Computed values

monoclinic Sc₂Ni (C2/m, no. 12)
functional: r2SCAN meta-GGA
hull distance: 18 meV atom⁻¹
cohesive energy (E_coh): 4.56 eV per atom
D(E_F): 0.73 per eV per atom
band value of the electronic specific heat coefficient: 5.16 mJ/(mol K²)
calculated density: 4.28 g/cm^3
measured: Sc2Ni (fcc, Fd-3m): Sommerfeld coefficient = 14.4 mJ/(mol K²)

hexagonal CaLaNi₆Pt₂B₂ (P6/mmm, no. 191)
functional: r2SCAN meta-GGA
hull distance: 74 meV atom⁻¹
cohesive energy (E_coh): 5.29 eV per atom
D(E_F): 0.36 per eV per atom
band value of the electronic specific heat coefficient: 10.2 mJ/(mol K²)
calculated density: 9.69 g/cm^3
ΔE_f with SOC: -0.481 eV per atom

FeCo3Al4 (P4/mmm)
functional: r2SCAN meta-GGA
hull distance: 9 meV atom⁻¹
cohesive energy (E_coh): 4.61 eV per atom
D(E_F): 0.22 per eV per atom
band value of the electronic specific heat coefficient: 4.16 mJ/(mol K²)
calculated density: 6.06 g/cm^3

orthorhombic CoNi₅Ga₂ (Pbam, no. 55)
functional: r2SCAN meta-GGA
hull distance: 35 meV atom⁻¹
cohesive energy (E_coh): 4.44 eV per atom
D(E_F): 0.56 per eV per atom
band value of the electronic specific heat coefficient: 10.64 mJ/(mol K²)
calculated density: 9.12 g/cm^3

GdCoSi (P4/nmm)
functional: r2SCAN meta-GGA
hull distance: 0.0 meV atom⁻¹
cohesive energy (E_coh): 5.14 eV per atom
D(E_F): 0.53 per eV per atom
band value of the electronic specific heat coefficient: 3.75 mJ/(mol K²)
calculated density: 7.71 g/cm^3

K6ZnF12 (R-3)
functional: r2SCAN meta-GGA
hull distance: 50 meV atom⁻¹
cohesive energy (E_coh): 3.20 eV per atom
D(E_F): 0.57 per eV per atom
band value of the electronic specific heat coefficient: 25.5 mJ/(mol K²)
calculated density: 2.53 g/cm^3

cubic Rh₄BiSb₁₂ (Im-3, no. 204)
functional: r2SCAN meta-GGA
hull distance: 87 meV atom⁻¹
cohesive energy (E_coh): 3.54 eV per atom
D(E_F): 0.26 per eV per atom
band value of the electronic specific heat coefficient: 10.5 mJ/(mol K²)
calculated density: 8.38 g/cm^3
ΔE_f with SOC: -0.346 eV per atom

tetragonal V₂FePt (P4/mmm, no. 123)
functional: r2SCAN meta-GGA
hull distance: 141 meV atom⁻¹
cohesive energy (E_coh): 5.21 eV per atom
D(E_F): 0.80 per eV per atom
band value of the electronic specific heat coefficient: 7.56 mJ/(mol K²)
calculated density: 10.7 g/cm^3
ΔE_f with SOC: -0.289 eV per atom